DFT results

DFT (PBEsol) predicts that CuSi4 (space group Ccce) has a cell volume (20 atoms) of 285.8 Å³.